Simulation summary

Formula & Symmetry & Functional & Energy barrier for interlayer sliding [meV/Å²] & Interlayer slip barrier (harder-to-shear interface if there are two) [meV/Å²] \\
\hline
AsSe₂ & C2/m & r2SCAN+D4 & 2.57 & 2.57 \\